Simulation summary

Sm5Ga3 in P4/ncc was studied in r²SCAN, where its N(E_F) equals 0.70 per eV per atom, its γ_bare equals 13.12 mJ/(mol K²), its crystallographic density D_x equals 7.35 g/cc and its net magnetic moment excluding 4f moments equals 0.25 μB per formula unit.

orthorhombic NpPo4Tb in No. 44 was studied in r2SCAN+rVV10 (remark: 4f levels left out), where its N(E_F) equals 0.37 per eV per atom, its γ_bare equals 5.22 mJ/(mol K²), its crystallographic density D_x equals 10.16 g/cc and its net magnetic moment excluding 4f moments equals 3.67 μB per formula unit.

amorphous CuMo (atomic ratio Cu:Mo = 58:42) was studied in r²SCAN (remark: a learned potential made the glass; the alloy has partly unmixed; some cells are partly ordered), where its N(E_F) equals 0.58 per eV per atom and its unrenormalised electronic heat capacity coefficient equals 1.7 ×10⁻⁴ k_B/K per atom.

Within r²SCAN, Fr2TaPo3O12 in R-3m is found to have a N(E_F) of 0.18 per eV per atom, a γ_bare of 7.6 mJ/(mol K²), a crystallographic density D_x of 7.67 g/cc, a ΔH_f (incl. SOC) of -1.320 eV per atom and an electronic density of states N(E_F) with SO coupling of 0.19 per eV per atom.

orthorhombic DyHo4Sm3 in No. 31 was studied in r²SCAN, where its N(E_F) equals 0.95 per eV per atom, its γ_bare equals 17.84 mJ/(mol K²), its crystallographic density D_x equals 8.01 g/cc and its net magnetic moment excluding 4f moments equals 4.62 μB per formula unit.

amorphous CaMg (atomic ratio Ca:Mg = 55:45) was studied in r²SCAN (remark: a learned potential made the glass), where its N(E_F) equals 0.82 per eV per atom and its unrenormalised electronic heat capacity coefficient equals 2.3 ×10⁻⁴ k_B/K per atom.

amorphous MoTiNb (atomic ratio Mo:Ti:Nb = 72:16:12) was studied in r²SCAN (remark: a learned potential made the glass; some cells are partly ordered), where its N(E_F) equals 0.90 per eV per atom and its unrenormalised electronic heat capacity coefficient equals 2.5 ×10⁻⁴ k_B/K per atom.

Eu2MgNpO6 in C2/m was studied in r2SCAN+U, where its N(E_F) equals 1.00 per eV per atom, its γ_bare equals 23.5 mJ/(mol K²), its crystallographic density D_x equals 8.08 g/cc and its electronic density of states N(E_F) with SO coupling equals 1.00 per eV per atom.